Computed values

| Crystal | Space group | Case | Theory | Remark | Formation energy from the elements [eV/atom] |
|---|---|---|---|---|---|
| PdCu2Zn3 | P4/mmm | - | DFT-r2SCAN | - | -0.26 |
| Yb2Sn | P63/mmc | - | DFT-r2SCAN | - | -0.73 |
| Ac2NiCoO6 | R-3 | - | r2SCAN+U | - | -2.53 |
| Rh2ZnGe | Fm-3m | - | DFT-r2SCAN | - | -0.52 |
| MgRuPtSn | Pmmm | - | DFT-r2SCAN | - | -0.46 |
| K3NaSn3Se8 | P4/nbm | - | r2SCAN+rVV10 | - | -0.92 |
| Ca6Pd5RhF24 | Fmmm | - | DFT-HSE06 | - | -2.75 |
| MgAg2SnSSe3 | Cm | - | DFT-r2SCAN | - | -0.60 |
| ZnB4Sb3 | P1 | - | r2SCAN+rVV10 | - | 0.02 |
| ZrMn3 | P1 | - | DFT-r2SCAN | - | -0.08 |
| SrSnS2 | Cm | - | r2SCAN+rVV10 | - | -1.48 |
| CdGa2SnP4 | I-42m | - | r2SCAN+rVV10 | - | -0.31 |
| CaCd7Te8 | F-43m | - | r2SCAN+rVV10 | - | -0.63 |
| KPtF6 (potassium hexafluoroplatinate(V)) | R-3m | - | SOGGA | doubtful: it includes the strain energy of another functional's geometry | -1.72 |
| MgMn3Pd4 | Fmmm | - | DFT-r2SCAN | - | -0.57 |
| FrGaP | Immm | - | r2SCAN+rVV10 | - | -0.45 |
| FeInAsO | P4/nmm | - | DFT-r2SCAN | - | -0.61 |
| LiCa3SbO6 | R-3c | - | DFT-r2SCAN | - | -2.66 |
| RuB | P63/mmc | - | RPA@r2SCAN | - | -0.25 |
| Cd7S2Se3Te2 | R3m | - | AM05 | doubtful: it includes the strain energy of another functional's geometry | -0.49 |
| PtSiGe | P4/mmm | 2 + 2 superlattice | PET-OMAD-S (machine-learned potential) | - | -0.44 |
| Mn3Sn | P63/mmc | - | revPBE | - | 0.09 |
| La3MgAg | Cmcm | - | DFT-r2SCAN | - | -0.11 |
| Zn2SiTe4 | I-4 | - | DFT-HSE06 | - | -0.38 |